Q: What does r²SCAN+rVV10 give for Li3AgS2 (space group Ibam, #72)?
A: The volume of the conventional unit cell (24 atoms) is 407.5 Å³.

Task: estimate the PBE+U result for Na5CrF8 (space group R-3m, #166).
Answer: volume of the unit cell (hexagonal axes, Z = 3) 623.3 Å³